Within MACE-MPA-0 (machine-learned potential), Ga2Ba3O6 (I4/mmm) is found to have a modulus of rigidity (Hill average) of 43.12 GPa, an isotropic Young's modulus in the Voigt–Reuss–Hill (VRH) scheme of 112.4 GPa, a c11 of 134.0 GPa, a c12 of 100.7 GPa, a c13 of 54.51 GPa and a c33 of 170.3 GPa.